At the an independent-particle absorption spectrum (r²SCAN, shifted to HSE06's gap) level, Mg4FeH6 in Cmmm (gap: HSE06, wavelength: 589, thickness: 500) shows a calculated height of the onset of absorption above the band gap of 0.17 eV and a spread of the onset of absorption between polarisations of 0.53 eV.

According to DFT (LDA), zinc selenide (ZnSe) has a formation energy of -0.7 eV per atom. In experiments on it, the formation enthalpy is -159.1 kJ/mol (298 K).

At the DFT-PBE level, TiOF2 in P4/mmm (at 4.5 GPa) (remark: doubtful) shows an electron effective mass of 1.42 electron masses.

According to PBEsol, for the best-conducting or the mean polarisation, MgAg4Cd3 in R-3m (wavelength: 633, thickness: 10) has an energy of the lowest plasmon for the best-conducting or the mean polarisation of 8.04 eV.